| formula | symmetry | theory | result |
|---|---|---|---|
| NaAl(AsO4)F | C2/c | r2SCAN meta-GGA | root-mean-square displacement of Na along one axis at 298 K 0.116 angstrom; root-mean-square displacement of Al along one axis at 298 K 0.065 angstrom; root-mean-square displacement of As along one axis at 298 K 0.059 angstrom; root-mean-square displacement of O along one axis at 298 K 0.083 angstrom; root-mean-square displacement of F along one axis at 298 K 0.081 angstrom |
| rhombohedral ZnP2N4 | R-3 | r2SCAN meta-GGA | root-mean-square displacement of Zn along one axis at 298 K 0.066 angstrom; root-mean-square displacement of P along one axis at 298 K 0.050 angstrom; root-mean-square displacement of N along one axis at 298 K 0.065 angstrom |